Computed values

tetragonal Hf2CuAs3 (#115); r²SCAN; Re(ε) at 633 nm 1.5; ε_2 at 633 nm 18
orthorhombic Dy2Pd2Ge3 (#63), (1 1 2) slab; RPBE; E_ad of H using RPBE -0.29 eV
monoclinic Tl2ThTe3 (#12); HSE06; calculated direct gap E_g^dir 2.28 eV; calculated E_gap with SO coupling 1.70 eV
rhombohedral W2TiSi2C5 (#160), substitutional germanium on the silicon site (site 2 of 2), 1 in every 8 substituted; HISS (remark: doubtful: the cells may differ in a second way, such as a distortion that only some of them made, so their differences needn't come from the stated change); DOS within ~0.4 eV of E_F 0.239 states/eV per atom
rhombohedral CoSn(BO3)2 (#148); r2SCAN+U; electron effective mass for density of states calculations 0.53 mₑ; CB effective density of states at 300 K 9.8e+18 per cm³; energy separation to the next conduction band of the same spin 0.25 eV; energy of the opposite-spin conduction band minimum above the CBM 0.07 eV; effective mass of holes 7.2 mₑ; m_dh* 10 mₑ
rhombohedral Li4VCl6F (#160); r2SCAN+U; volume magnetization μ_0M 0.090 T
tetragonal SrMg2Fe2Cu2P4 (#107); PBEsol; incompressibility 97 GPa
monoclinic Na2Sn2S3 (#8); r2SCAN+rVV10; E_hull 10 meV atom⁻¹; energy of cohesion 3.53 eV atom⁻¹; mass per unit volume 3.56 g/cc; formation energy E_f calculated with spin–orbit coupling (SOC) -0.888 eV atom⁻¹
tetragonal Fe4Co4PtGa (#123); r²SCAN; shear modulus μ 88 GPa; Young's modulus 229 GPa
triclinic Bi2Sb4O8S (#2); DD-r2SCANH; calculated bandgap 2.74 eV
Sc2Rh2Au (P4/mbm); r²SCAN; occupation n_3d per Sc atom 1.7; mean energy of the filled scandium 3d states measured from the Fermi level -2.58 eV; occupation n_4d per Rh atom 8.5; mean energy of the filled rhodium 4d states measured from the Fermi level -2.51 eV; occupation n_5d per Au atom 9.6; mean energy of the filled gold 5d states measured from the Fermi level -4.73 eV
monoclinic Ba2Ag5BiSe2S4 (#12); rev-vdW-DF2; electron effective mass m* 0.53 mₑ
trigonal NaCuSnCl6 (#163); r2SCAN+rVV10; cell volume per atom 23.4 Å^3/atom
La2PtO4 (Cmce); r²SCAN; magnetization M 0.00 μ_B/atom
rhombohedral RuPt4 (#166); r²SCAN; absorption cross section per unit volume of a small sphere in water from 400 to 700 nm 8.9 μm²/μm³; absorption cross section per unit volume of a small sphere in water from 700 to 1350 nm 1.5 μm²/μm³
cubic RhBiS (#198), under 3 GPa pressure; r²SCAN; length of lattice vector a 6.136 Å; mass per unit volume 9.890 g/cc; average nearest-neighbor distance 2.502 Å; average distance from the S site to its 4 nearest neighbors 2.487 Å [lab value: RhBiS (pyrite-type derivative, P213) at ambient pressure: a = 6.138 Å (298 K), density = 9.88 g/cm³ (298 K, X-ray density)]
orthorhombic CaScPt2Ga4 (#38); r²SCAN; ε_2^inter(0.5 eV) 56; ε_2^inter(0.75 eV) 30; ε_2^inter(1 eV) 26; ε_2^inter(1.25 eV) 18; ε_2^inter(1.5 eV) 21; ε_2^inter(2 eV) 19
monoclinic Na3Hg2RhO6 (#12); r²SCAN; average volume of sodium atoms by Bader partitioning 8.1 Å³; average volume of mercury atoms by Bader partitioning 18.8 Å³; average volume of rhodium atoms by Bader partitioning 10.3 Å³; average volume of oxygen atoms by Bader partitioning 13.5 Å³
ordered Hf0.5Zr0.5O2 (#7), substitutional strontium on the hafnium site neighboring substitutional tantalum on the hafnium site, ordered alloy; PBE0 (remark: the host may rearrange around Sr_Hf–Ta_Hf(+2); the host may rearrange around Sr_Hf–Ta_Hf(+1)); transition level ε(+/2+) measured from the VBM 0.94 eV
orthorhombic Zr3N (#67); r²SCAN; R at λ = 450 nm 54 %; R at λ = 550 nm 55 %; R at λ = 633 nm 58 %; R at λ = 650 nm 59 %
tetragonal BaSrIrO4 (#107); r²SCAN; average spin moment m_s per Ir site including the moments it induces 0.93 Bohr magnetons
rhombohedral CaNiLiGa (#160), using the SrNiLiGa cell parameters; r²SCAN; DOS within ~0.2 eV of E_F 0.635 states/eV per atom
rhombohedral K4Y3BiO8 (#166); r²SCAN; electron effective mass for density of states calculations 1.5 mₑ; CB effective density of states at 300 K 4.5e+19 per cm³; energy offset of the second conduction band from the first 0.70 eV; effective mass of holes 1.8 mₑ; m_dh* 7.6 mₑ; effective density of states in the valence band at 300 K 5.3e+20 per cm³
tetragonal CuInGa5 (#123); r²SCAN; spectral extent of optical hyperbolicity 0.00 eV; ⟨ε_2^inter⟩ (800–2500 nm) 82